| crystal | symmetry | method | remark | result |
|---|---|---|---|---|
| NiVP2O8 | P21/m | PBE+U | - | cell volume V 280.3 Å³; number of atoms in the cell 24 |
| CdCl3 | C2 | r²SCAN | doubtful: it relaxed to a cell whose proportions differ from the given one's by over 8% | unit-cell volume (Z = 4) 460.8 Å³ |